Crystal & Symmetry & System & Method & Remark & Result \\
\hline
monoclinic ZrO2 & P21/c & interstitial O, in the growth that favours it most & r2SCAN with HSE06 band edges & - & defect formation energy E^f for a mid-gap Fermi level 2.08 eV \\
La$_8$Cu$_3$O$_{16}$ & #1 & (01$\bar{1}$) facet, terminated by La over O and O, from the bulk band edges & r2SCAN & - & surface ionization potential 3.37 eV \\
cubic Al(110)/tetragonal SrMoO$_4$(112) interface, lattice match 4 & - & - & r2SCAN+rVV10 & - & shortest interatomic distance across the interface 1.78 Å; potential step due to the interface dipole 0.520 eV \\
Nb2VC2 & C2/m & - & r2SCAN & - & bulk resistivity times mean free path along the axis where the product is largest 17.4 ×10⁻¹⁶ Ω m² \\
Y$_3$RuO$_7$ & #38 & at 300 K & r2SCAN & - & κ$_{ph}$ ∥ a 3.2 W/m·K; lattice thermal conductivity along [010] 2.0 W/m·K; c-axis phonon thermal conductivity k$_{ph}$ 1.8 W/m·K \\
AgB & #164 & on the lattice of PtB & r2SCAN & - & basal-plane ρλ 7.713 10⁻¹⁶ Ω m²; ρ$_{0λ}$ along c 9.175 10⁻¹⁶ Ω m² \\
NiPd$_5$Te & #123 & double counting: fixed, bands: r2scan, kelvin: 600 & r2SCAN+DMFT at 600 K with a fixed double counting & - & magnetic-ion contribution to the states at the poorer edge of the DMFT gap (0 if there is no gap or a wide band sets it) 0.00 % \\
Ti$_2$AgAu & #25 & 1 + 1 superlattice & r2SCAN & - & V/N 17.0 A^3/atom \\
half-Heusler ThPtSn & - & - & r2SCAN & - & maximum thickness-shear electromechanical coupling coefficient k² 3.0 %; maximum e$_{31}$,f 0.71 C/m2; highest figure of merit for piezoelectric energy harvesting 2.3 GPa \\
2H-tantalum(IV) selenide & - & selenium vacancy migration, ion charge: -2, path: the easiest that leads in all three directions & r2SCAN+rVV10 on a learned potential's paths & - & migration energy for three-dimensional diffusion 3.34 eV \\
Ag$_2$Ga$_7$ & #162 & - & r2SCAN & - & Im ε$_{inter}$ at ħω = 3 eV 10; Im ε$_{inter}$ at ħω = 5 eV 2.3 \\
Rb$_2$Se$_5$ & #19 & (001) facet, terminated by Se over RbSe, from the bulk band edges & r2SCAN+rVV10 & - & surface ionization potential 4.72 eV \\
MgTaCo$_2$ & #123 & - & HSE06 & doubtful & ΔE$_f$ -0.18 eV/atom \\
EuBN$_2$ & #167 & (10$\bar{1}$1) facet, terminated by a half layer of N over BN, Eu, EuBN$_2$, Eu, BN, 2 N and BN & r2SCAN & - & isotropic surface stress f (tensile positive) -0.7 N/m \\
NbCoSi & #166 & - & PBEsol & - & compression modulus 187 GPa \\
Cs$_2$OsZnC$_6$N$_6$ & #225 & Rh$_\text{Os}$, 1 in 4 & DD-r2SCANH & - & calculated largest eigenvalue gap in the neighborhood of the Fermi level 3.496 eV; calculated highest occupied to lowest unoccupied eigenvalue gap 3.080 eV; total magnetic moment per cell 1 Bohr magnetons; maximum local spin moment 0.652 Bohr magnetons \\
TiTa$_3$Fe$_4$ & #123 & - & r2SCAN & - & Ti 3d partial density of states at the Fermi level per eV per Ti atom 0.37; Ta 5d partial density of states at the Fermi level per eV per Ta atom 0.54; Fe 3d partial density of states at the Fermi level per eV per Fe atom 0.42 \\
Ca$_2$AgBiS$_4$ & #42 & Li$_\text{Ca}$ & r2SCAN with HSE06 band edges & further charges may be stable & (0/1−) defect level above the top of the valence band 0.20 eV; (0/1−) defect level below the bottom of the conduction band 1.11 eV \\
LuNiGa$_5$ & #123 & +4.5% biaxial strain in the (001) plane & WC & - & N(E) within ~0.2 eV of E$_F$ 0.398 states/eV per atom \\
LiBaPO$_4$ (lithium barium orthophosphate) & #159 & at 300 K & r2SCAN & - & lattice heat conductivity 0.91 W/m·K; monoisotopic lattice thermal conductivity 0.92 W/m·K; lattice thermal conductivity at a grain size of 100 nm 0.87 W/m·K; lattice thermal diffusivity 0.45 mm²/s; C$_V$/V 2.03 MJ/(m³ K) \\
Ba$_2$ScBiO$_6$ & #148 & +1% biaxial strain in the (0001) plane & SevenNet-0 (machine-learned potential) & - & total energy per atom referenced to zero strain 2.083 meV per atom; mean in-plane stress σ$_∥$ (positive = tensile) 2.160 GPa \\
amorphous Fe85P10Co5 & - & - & r2SCAN & a learned potential made the glass; some cells are partly ordered; this method failed its lab check & vibrational thermal conductivity κ$_{vib}$ (300 K) 0.97 W/m·K \\
Sr2CaNpO6 & P21/c & - & r2SCAN & - & energy above the ground-state hull 0.0 meV per atom; atomization energy per atom 6.01 eV/atom; density ρ 6.05 g/cc; formation energy per atom including spin-orbit coupling -3.337 eV/atom \\
TiCoAl & #62 & - & r2SCAN & - & Ti 3d partial density of states at the Fermi level per eV per Ti atom 0.74; Co 3d partial density of states at the Fermi level per eV per Co atom 0.43; Al 3p partial density of states at the Fermi level per eV per Al atom 0.25 \\